Nb4O12V (P1) was studied in r2SCAN+U and HSE06, where its largest longitudinal e equals 3.65 C/m², its largest longitudinal d equals 25.8 pC/N, its largest shear d equals 45.1 pC/N, its size of hydrostatic d equals 14.5 pC/N, its largest longitudinal g equals 64.8 mV m/N and its largest thickness coupling k2 equals 20.3 %.
As2CuLaZn (P3m1) was studied in DFT (r2SCAN), where its largest longitudinal e equals 0.36 C/m², its size of hydrostatic d equals 1.2 pC/N and its largest thickness coupling k2 equals 0.4 %.
CdS (P6_3mc) was studied in r2SCAN+rVV10 and r2SCAN, where its largest longitudinal e equals 0.43 C/m², its largest longitudinal d equals 9.0 pC/N, its largest shear d equals 14.9 pC/N, its size of hydrostatic d equals 0.1 pC/N, its largest longitudinal g equals 106 mV m/N and its largest thickness coupling k2 equals 2.4 %.
Within DFT (r2SCAN), chalcopyrite InGaP2 (I-42d) is found to have a largest longitudinal e of 0.06 C/m², a largest longitudinal d of 0.5 pC/N, a largest shear d of 0.9 pC/N, a size of hydrostatic d of 0.0 pC/N, a largest longitudinal g of 4.4 mV m/N and a largest thickness coupling k2 of 0.0 %.